Simulation summary

According to r²SCAN+rVV10, La2UC2 in P-3m1 has a net magnetic moment μ of 0.00 μB/atom. At the r²SCAN+rVV10 level, ordered Cs<sub>0.75</sub>K<sub>0.25</sub>Cl in P4/mmm shows a net magnetic moment μ of 0.00 μB/atom.